crystal; symmetry; functional; n-type doping limit (E_CBM − EF) [eV]
TlLaGeSe4; Pbca; r²SCAN+rVV10 with HSE06 band edges; 0.57
Na3As (trisodium arsenide); P63/mmc; r²SCAN with HSE06 band edges; -0.93